Computed values

r2SCAN shifted to the HSE06 gap run on Ba2SrMoO6 (C2/m) finished: direct-transition absorption onset at α = 1 × 10⁴ cm⁻¹ = 3.98 eV, computed absorption onset energy minus bandgap = 0.44 eV, direct-transition absorption onset at α = 10 × 10⁴ cm⁻¹ = 4.14 eV, α_direct at λ = 589 nm = 0.00 per μm, ideal solar conversion efficiency of a 0.5 micron thick PV cell without phonon-assisted absorption = 0.1 %
r2SCAN shifted to the HSE06 gap run on magnesium rubidium phosphate (No. 33) finished: direct-transition absorption onset at α = 1 × 10⁴ cm⁻¹ = 7.77 eV, computed absorption onset energy minus bandgap = 1.48 eV, direct-transition absorption onset at α = 10 × 10⁴ cm⁻¹ = 8.30 eV, α_direct at λ = 589 nm = 0.00 per μm, ideal solar conversion efficiency of a 0.5 micron thick PV cell without phonon-assisted absorption = 0.0 %
r2SCAN+rVV10 shifted to the HSE06 gap run on Pb₂(HF₂)F₃ (No. 63) finished: direct-transition absorption onset at α = 1 × 10⁴ cm⁻¹ = 5.93 eV, computed absorption onset energy minus bandgap = 0.71 eV, direct-transition absorption onset at α = 10 × 10⁴ cm⁻¹ = 6.19 eV, α_direct at λ = 589 nm = 0.00 per μm, ideal solar conversion efficiency of a 0.5 micron thick PV cell without phonon-assisted absorption = 0.0 %
r2SCAN+U shifted to the HSE06 gap run on CaMoF₅ (No. 14) finished: direct-transition absorption onset at α = 1 × 10⁴ cm⁻¹ = 4.56 eV, computed absorption onset energy minus bandgap = 0.51 eV, direct-transition absorption onset at α = 10 × 10⁴ cm⁻¹ = 7.97 eV, α_direct at λ = 589 nm = 0.00 per μm, ideal solar conversion efficiency of a 0.5 micron thick PV cell without phonon-assisted absorption = 0.0 %